| formula | symmetry | system | method | remark | result |
|---|---|---|---|---|---|
| orthorhombic magnesium zirconium molybdate (MgZrMo$_{3}$O$_{12}$) | Pna2$_{1}$ | - | r2SCAN | - | shear modulus 24 GPa; Young's modulus 57 GPa |
| VBO4 | I-4 | - | r2SCAN shifted to the HSE06 gap | - | onset of direct absorption at 1 per μm 4.50 eV; theoretical onset above band gap 0.00 eV; onset of direct absorption at 10 per μm 4.63 eV; direct absorption at 589 nm 0.00 per μm; efficiency of an ideal solar cell 0.5 μm thick by direct absorption 0.0 % |
| rhombohedral Mg$_{2}$Co$_{3}$Ga | R$\bar{3}$m | -1% equibiaxial strain in (0001) | r2SCAN+rVV10 | - | density of states within about 0.2 eV of the Fermi level 0.325 states/eV per atom; spin polarisation near the Fermi level -24.69 %; largest spin moment on one atom 1.595 μB; energy relative to the unstrained cell 2.674 meV/atom; mean in-plane stress, positive in tension -3.120 GPa |
| triclinic C$_{11}$H$_{11}$CuN$_{3}$O$_{8}$ | P$\bar{1}$ | - | HSE06 | - | theoretical least direct gap 3.10 eV |
| orthorhombic La$_{2}$IrSn | Cmcm | - | r2SCAN | - | volume 28.9 Å³/atom |
| triclinic C$_{8}$H$_{9}$N$_{3}$O | P$\bar{1}$ | - | r2SCAN+rVV10 | - | electron mass (at 16° from [101]) 4.3 m_e; electron mass (at 22° from the normal to the bc plane) 6.4 m_e; electron mass (at 8° from b) 8.4 m_e |
| rhombohedral Rb$_{2}$LiGaF$_{6}$ | R$\bar{3}$m | - | r2SCAN | - | electron effective mass 0.61 m_e |
| cubic BaLa$_{2}$O$_{4}$ | Fd$\bar{3}$m | - | r2SCAN | - | volume 20.6 Å³/atom |
| tetragonal La$_{2}$Pd$_{3}$Zn$_{4}$In | P$\bar{4}$m2 | - | r2SCAN | - | electrons per atom (filled shells, Zn 3d) 10; band centre from the Fermi level (filled shells, Zn 3d) -7.40 eV; electrons per atom (filled shells, In 5s) 1.4; band centre from the Fermi level (filled shells, In 5s) -5.82 eV; electrons per atom (filled shells, In 5p) 2.7; band centre from the Fermi level (filled shells, In 5p) -2.71 eV |
| Ag4Zn5Al2 | P2/m | - | r2SCAN | - | formation energy 0.05 eV/atom |
| orthorhombic strontium yttrate (SrY$_{2}$O$_{4}$) | Cmcm | chlorine at the oxygen position ($\mathrm{Cl_{O}}$), 4c site at fractional coordinates (0, 0.45, 0.25), growth optimized for forming this defect | r2SCAN with HSE06 band edges | - | formation energy with Fermi level in mid gap 0.15 eV |
| triclinic C$_{8}$H$_{20}$S$_{2}$Si$_{2}$ | P$\bar{1}$ | - | r2SCAN+rVV10 shifted to the HSE06 gap | - | onset of direct absorption at 1 per μm 5.46 eV; theoretical onset above band gap 0.12 eV; onset of direct absorption at 10 per μm 7.12 eV; direct absorption at 589 nm 0.00 per μm; efficiency of an ideal solar cell 0.5 μm thick by direct absorption 0.0 % |
| triclinic TlPuSn$_{2}$Br$_{8}$ | P$\bar{1}$ | - | r2SCAN+U | - | site moments (Pu) 4.82 μB |
| orthorhombic Cd$_{4}$SeS$_{3}$ | Pmn2$_{1}$ | sulfur antisite on the selenium site ($\mathrm{S_{Se}}$), at the chemical potential limit most favorable to the defect | r2SCAN+rVV10 with HSE06 band edges | - | formation energy with Fermi level in mid gap -0.03 eV |
| orthorhombic YIr$_{2}$AlB | Cmcm | - | r2SCAN | - | field gradient Vzz (Y) -1.54 ×10²¹ V/m²; field gradient's asymmetry (Y) 0.44; field gradient Vzz (Al) 2.33 ×10²¹ V/m²; field gradient's asymmetry (Al) 0.27; quadrupole coupling size (Al) 8.25 MHz; highest NQR line (Al) 2.44 MHz |
| K4Au2BiSb | Amm2 | - | r2SCAN+rVV10 | - | bulk modulus 20 GPa |
| monoclinic FeP$_{2}$O$_{7}$ | Cc | - | r2SCAN+U | - | energy above hull 139 meV/atom; density 2.95 g/cm³ |
| monoclinic Pb$_{2}$Ti$_{3}$O$_{8}$ | C2/m | interstitial zinc atom ($\mathrm{Zn_{i}}$) | the study of a defect (r2SCAN+rVV10, against HSE06's band edges, with one trapped carrier's self-interaction removed) | - | defect's formation energy in mid-gap, under the growth that favours it 0.36 eV; interstitial's formation energy in mid-gap, from its element -0.18 eV |
| orthorhombic PbAlO(BO$_{3}$) | Pnma | - | r2SCAN | - | highest phonon frequency 1362 cm-1; highest longitudinal phonon frequency at gamma 1362 cm-1; mean phonon frequency 496 cm-1; Debye temperature of the mean phonon frequency 952 K; widest phonon gap 269 cm-1; zero point energy 92.3 meV/atom |
| monoclinic Y$_{4}$Al$_{2}$O$_{9}$ | P2$_{1}$/c | yttrium self-interstitial ($\mathrm{Y_{i}}$) | DD-RSH-CAM | further charges may be stable | transition level above valence band (+3/+2) 6.22 eV; transition level below conduction band (+3/+2) 1.54 eV; transition level above valence band (+2/+1) 6.29 eV; transition level below conduction band (+2/+1) 1.47 eV; transition level above valence band (+1/0) 6.64 eV; transition level below conduction band (+1/0) 1.12 eV |
| cubic LiHfRhSn | F$\bar{4}$3m | - | HSE06 | - | theoretical smallest direct gap 2.332 eV |
| orthorhombic hafnium(IV) oxide (HfO$_{2}$) | Pca2$_{1}$ | missing hafnium atom ($\mathrm{v_{Hf}}$) | HSE06 | - | transition level above valence band (+1/0) 1.24 eV; transition level below conduction band (+1/0) 4.84 eV; transition level above valence band (0/-1) 1.52 eV; transition level below conduction band (0/-1) 4.56 eV; transition level above valence band (-1/-2) 1.74 eV; transition level below conduction band (-1/-2) 4.34 eV |
| orthorhombic lead metaborate (PbB$_{2}$O$_{4}$) | Ama2 | - | HSE06 | - | theoretical band gap 5.23 eV |
| monoclinic CsNaCuAs | P2$_{1}$/m | - | r2SCAN+rVV10 | - | electron density of states mass 0.38 m_e; effective density of conduction states at 300 K 6e+18 per cm³; distance to the next conduction band 0.26 eV; hole mass 1.1 m_e; hole density of states mass 1.1 m_e; effective density of valence states at 300 K 3e+19 per cm³ |
| tetragonal Ca$_{5}$Au$_{4}$Ge | P4/mmm | - | r2SCAN | - | field gradient Vzz (Ge) -7.82 ×10²¹ V/m²; field gradient's asymmetry (Ge) 0.00; quadrupole coupling size (Ge) 37.0 MHz; highest NQR line (Ge) 6.17 MHz |
| cubic NaSr$_{4}$B$_{3}$N$_{6}$(100) surface | Im$\bar{3}$m | - | r2SCAN | may be polar | surface energy 1.49 J/m2 |
| monoclinic CrPSe$_{4}$ | C2/m | - | r2SCAN+rVV10 | - | vibrational free energy (50 K) 36 meV/atom; vibrational free energy (100 K) 32 meV/atom; vibrational free energy (200 K) 13 meV/atom; vibrational free energy (298 K) -16 meV/atom; vibrational free energy (600 K) -147 meV/atom; vibrational free energy (1000 K) -379 meV/atom |
| F$\bar{4}$3m ZnS(110)/F$\bar{4}$3m SiGe(110) heterointerface, lattice match 2 | - | - | r2SCAN+rVV10 with HSE06 band edges | this method missed its lab check | valence offset (film less substrate) -2.09 eV |
| orthorhombic Zr$_{2}$In$_{3}$ | Fdd2 | - | r2SCAN | - | resistivity times mean free path along worst axis 31.9 ×10⁻¹⁶ Ω m² |
| trigonal BaCa$_{2}$MgSi$_{2}$O$_{8}$ | P$\bar{3}$ | temp. 600 K | r2SCAN | - | lattice thermal conductivity within one 100 nm grain (a) 1.7 W/(m K); lattice thermal conductivity within one 100 nm grain (b) 1.7 W/(m K); lattice thermal conductivity within one 100 nm grain (c) 2.1 W/(m K) |
| VCoGe | F-43m | at 300 K | r2SCAN | - | frequency below which heat is carried in 100 nm grains (50%) 140 cm-1; frequency below which heat is carried in 100 nm grains (90%) 259 cm-1 |
| monoclinic Ca$_{6}$Se$_{3}$O$_{2}$ | C2/m | - | r2SCAN | - | shortest distance from Se to its first shell of neighbours 2.819 Å; longest distance from Se to its first shell of neighbours 2.919 Å |